Computed values

When NbOCl2 in C2/c is calculated with r²SCAN, the cell volume is 684.2 Å³ and the number of formula units Z is 8.
We ran PBEsol on orthorhombic Ag<sub>3</sub>NbSeTe<sub>3</sub> in Ima2 and found that its cell volume V (Z = 4) is 969.3 Å³ and its volume per atom is 30.29 Å³.
We ran r²SCANh on SrTi2O5 in Pnma and found that its volume of the unit cell (Z = 4) is 414.1 Å³ and its volume per atom is 12.94 Å³.
We ran PET-OMat-S (machine-learned potential) on trigonal GePbSn<sub>2</sub> in P3m1 and found that its unit cell volume is 140.2 Å³ and its number of atoms in the cell is 4.
We ran r²SCAN+rVV10 on orthorhombic Ag<sub>3</sub>AuCs<sub>4</sub>O<sub>4</sub> in Fmm2 and found that its unit cell volume is 1256 Å³ and its number of formula units Z is 4.
We ran r²SCAN on tetragonal Ag<sub>4</sub>Br<sub>4</sub>S<sub>3</sub>Sr<sub>4</sub>Te in I4mm and found that its conventional cell volume (32 atoms) is 830.9 Å³.
We ran r²SCANh on YAu8Sc7S16 in Pm and found that its volume of the unit cell (32 atoms) is 677.8 Å³.
When TaNbAs2 in Pc is calculated with PET-MAD-S 1.6 (machine-learned potential), the volume of the unit cell (8 atoms) is 139.8 Å³.
When orthorhombic AsBePSi in I2<sub>1</sub>2<sub>1</sub>2<sub>1</sub> is calculated with r²SCAN, the volume of the conventional unit cell (16 atoms) is 284.6 Å³.
We ran LDA on trigonal ordered Hg<sub>0.5</sub>Zn<sub>0.5</sub>Te in P3m1 and found that its volume of the unit cell (4 atoms) is 122.1 Å³.
When LiPS2 in Cc is calculated with r²SCAN, the cell volume V is 306.1 Å³ and the number of atoms in the cell is 16.
We ran PBEsol on monoclinic O<sub>3</sub>Rb in P2<sub>1</sub> and found that its unit cell volume (Z = 2) is 137.7 Å³.
When orthorhombic ordered PbZrSe<sub>1.5</sub>Te<sub>1.5</sub> in Amm2 is calculated with rev-vdW-DF2, the unit cell volume (20 atoms) is 650.6 Å³.
We ran r²SCAN on orthorhombic In<sub>4</sub>NiPdSr<sub>2</sub> in Amm2 and found that its cell volume is 386.2 Å³ and its number of formula units Z is 2.
When cubic Al<sub>4</sub>Pd<sub>13</sub>Y<sub>6</sub> in Im-3m is calculated with r²SCAN, the unit cell volume is 851.5 Å³ and the number of formula units Z is 2.
When tetragonal GaMg<sub>2</sub>Zn in I4/mcm is calculated with r²SCAN, the volume of the conventional unit cell is 586.6 Å³, the number of formula units Z is 8 and the volume per atom is 18.33 Å³.
When tetragonal Pt<sub>2</sub>TiV in I4/mmm is calculated with r²SCAN, the volume of the unit cell (8 atoms) is 119.0 Å³.
We ran r²SCAN on orthorhombic N<sub>4</sub>PuSr<sub>3</sub> in Fmm2 and found that its cell volume is 560.0 Å³ and its number of atoms in the cell is 32.
We ran r²SCAN on Ti6CSb2 in P-62m and found that its unit cell volume is 145.4 Å³, its number of atoms in the cell is 9 and its volume per atom is 16.15 Å³.
We ran PBE on rock-salt PbSe in Fm-3m and found that its unit-cell volume is 240.4 Å³, its number of atoms in the cell is 8 and its volume per atom is 30.04 Å³.
We ran PBE+D3(BJ) on tetragonal Al<sub>3</sub>In in I4/mmm and found that its unit cell volume is 147.8 Å³, its number of formula units Z is 2 and its volume per atom is 18.47 Å³.
We ran HSE06+D3 on orthorhombic AuHgITe in Pmma and found that its conventional cell volume is 500.3 Å³ and its number of atoms in the cell is 16.
When orthorhombic BaGe<sub>3</sub>Mg<sub>5</sub> in Pnma is calculated with r²SCAN, the cell volume (Z = 4) is 822.2 Å³.
When monoclinic ordered Cd<sub>0.25</sub>Mg<sub>0.75</sub>O in Pm is calculated with PBEsol, the volume of the conventional unit cell (8 atoms) is 103.2 Å³.
When rutile O<sub>2</sub>Pb is calculated with SCAN+rVV10, the volume of the conventional unit cell (Z = 2) is 84.00 Å³.
We ran LDA on trigonal Al<sub>3</sub>BN<sub>6</sub>Sc<sub>2</sub> in P3m1 and found that its unit cell volume is 128.1 Å³ and its number of atoms in the cell is 12.
When tetragonal BiNY<sub>2</sub> in P4/nmm is calculated with r²SCAN, the volume of the conventional unit cell is 187.4 Å³ and the number of atoms in the cell is 8.
We ran r²SCAN+rVV10 on cubic CaIn in Pm-3m and found that its cell volume V is 55.64 Å³ and its number of formula units Z is 1.
When tetragonal Al<sub>2</sub>CuNi<sub>3</sub> in P4/mmm is calculated with PBEsol, the cell volume is 68.34 Å³ and the number of formula units Z is 1.
When monoclinic AgBiCd in C2/m is calculated with N12, the unit-cell volume is 296.3 Å³ and the number of formula units Z is 4.
We ran PET-OMat-S+D3(BJ) (machine-learned potential) on monoclinic AlInSb<sub>2</sub> in C2 and found that its volume of the unit cell is 255.3 Å³ and its number of formula units Z is 2.
We ran PBE on trigonal GeS<sub>2</sub> in P3<sub>2</sub>21 and found that its unit cell volume is 218.3 Å³ and its number of formula units Z is 3.